CoPdCu (P4/nmm); DFT (r2SCAN); field gradient's asymmetry (Cu): 0.00; quadrupole coupling size (Cu): 2.58 MHz; highest NQR line (Cu): 1.29 MHz
LaIr3AuB (P6/mmm); DFT (r2SCAN); field gradient's asymmetry (B): 0.00
Ir8LaCa3 (#156); DFT (r2SCAN); field gradient's asymmetry (La): 0.00
ZnPt6Cr (#123); DFT (r2SCAN); field gradient's asymmetry (Cr): 0.00; field gradient Vzz (Zn): 0.37 ×10²¹ V/m²; field gradient's asymmetry (Zn): 0.00